DFT results

an independent-particle absorption spectrum (r²SCAN+rVV10, shifted to HSE06's gap) run on niobium(IV) oxychloride (C2) finished: birefringence at 589 nm = 0.728, refractive index at 589 nm = 2.46, calculated height of the onset of absorption above the band gap = 0.20 eV
an independent-particle absorption spectrum (r²SCAN, shifted to HSE06's gap) run on Mg2CdMoO6 (R3) finished: birefringence at 589 nm = 0.037, refractive index at 589 nm = 2.35, calculated height of the onset of absorption above the band gap = 0.10 eV
an independent-particle absorption spectrum (r²SCAN+rVV10, shifted to HSE06's gap) run on KBr2Cl (P4/mmm) finished: birefringence at 589 nm = 1.237, calculated height of the onset of absorption above the band gap = 0.77 eV
an independent-particle absorption spectrum (r²SCAN+rVV10, shifted to HSE06's gap) run on Na4ZnPCl3 (P-3m1) finished: birefringence at 589 nm = 0.362, refractive index at 589 nm = 2.15, calculated height of the onset of absorption above the band gap = 0.07 eV
an independent-particle absorption spectrum (r²SCAN+rVV10, shifted to HSE06's gap) run on Hg3Ta2O2F8 (P-1) finished: birefringence at 589 nm = 1.779, refractive index at 589 nm = 2.59, calculated height of the onset of absorption above the band gap = 0.03 eV
an independent-particle absorption spectrum (r²SCAN+rVV10, shifted to HSE06's gap) run on Ca4SbCl5 (C2/m) finished: birefringence at 589 nm = 0.087, refractive index at 589 nm = 2.07, calculated height of the onset of absorption above the band gap = 0.04 eV